Formula & Symmetry & Theory & Result \\
\hline
NaLi2IrH6 & P-3m1 & r2SCAN & volume of the unit cell (10 atoms) 115.8 Å³; volume per atom 11.58 Å³ \\
Nb2Cr & I4/mcm, tetragonal & HSE06 & conventional cell volume 194.8 Å³; number of atoms in the cell 12; volume per atom 16.24 Å³ \\